Simulation summary

Sn2Ge11Si [R3m] by PET-MAD-S 1.6 (machine-learned potential) → cell volume (hexagonal axes, 42 atoms) 1024 Å³
hexagonal CaZrSe₂ (calcium zirconium selenide) [No. 194] by DFT-r2SCAN → unit cell volume (Z = 2) 181.9 Å³, volume per atom 22.73 Å³
Zr2N2Se [P63/mmc] by DFT-PBEsol → cell volume V (10 atoms) 149.4 Å³, volume per atom 14.94 Å³
cubic intermetallic EuPdCdCu [No. 216] by DFT-PBEsol → cell volume 306.3 Å³, number of formula units Z 4
hexagonal intermetallic TiAgZn [No. 187] by SevenNet-0 (machine-learned potential) → unit cell volume (3 atoms) 49.58 Å³
rhombohedral In₃Al₂As₃Sb₂ [No. 160] by MACE-MPA-0 (machine-learned potential) → unit cell volume (hexagonal axes) 888.8 Å³, number of formula units Z 3
trigonal GaGeTe [No. 164] by r2SCAN+rVV10 → volume of the unit cell (Z = 4) 332.5 Å³
Ba2SeH2 [I4/mmm] by HISS → unit cell volume (10 atoms) 240.7 Å³
tetragonal Ag₂HgSiSe₄ [No. 82] by r2SCAN+rVV10 → cell volume V (Z = 2) 407.4 Å³, volume per atom 25.46 Å³
hexagonal MgRuB (magnesium ruthenium boride) [No. 180] by r2SCAN+rVV10 → cell volume (Z = 6) 242.6 Å³, volume per atom 13.48 Å³
tetragonal Ti₃Pt₃Ge₂C [No. 119] by DFT-r2SCAN → unit-cell volume 296.2 Å³, number of atoms in the cell 18, volume per atom 16.45 Å³
A15 V₃Al by SevenNet-l3i5 (machine-learned potential) → unit-cell volume 111.2 Å³, number of formula units Z 2
cubic intermetallic V₆PdHg [No. 200] by DFT-r2SCAN → cell volume V (Z = 1) 117.0 Å³
orthorhombic intermetallic LiCaMg [No. 74] by DFT-PBEsol → cell volume (12 atoms) 324.8 Å³
monoclinic MgAu₂SnSe₃Te [No. 8] by DFT-HSE06 → unit cell volume (16 atoms) 456.3 Å³
monoclinic MgCd₃S₃Se [No. 6] by MS1 → conventional cell volume (8 atoms) 206.5 Å³
tetragonal RbKNb₂O₆ (rubidium potassium niobium oxide) [No. 123] by MACE-MPA-0 (machine-learned potential) → conventional cell volume 135.8 Å³, number of atoms in the cell 10, volume per atom 13.58 Å³
monoclinic Nb₅VMo₆Si₄ (niobium vanadium molybdenum silicide) [No. 5] by DFT-PBEsol → volume of the unit cell 477.9 Å³, number of atoms in the cell 32
orthorhombic La₄Se₃O₄ [No. 38] by DFT-HSE06 → unit-cell volume 463.1 Å³, number of formula units Z 2
rhombohedral intermetallic LuMn₅Bi₆ [No. 166] by DFT-r2SCAN → unit-cell volume (hexagonal axes) 913.7 Å³, number of formula units Z 3
GeW6O18 [Amm2] by DFT-r2SCAN → volume of the conventional unit cell (Z = 6) 2194 Å³, volume per atom 14.63 Å³
tetragonal Zn₂SeS [No. 115] by Stillinger-Weber (force field) → conventional cell volume 170.8 Å³, number of formula units Z 2
hexagonal intermetallic MgYAl [No. 194] by DFT-HSE06 → unit cell volume (6 atoms) 141.4 Å³
GaAlNAs [P3m1] by DFT-PBEsol → unit cell volume (4 atoms) 64.23 Å³, volume per atom 16.06 Å³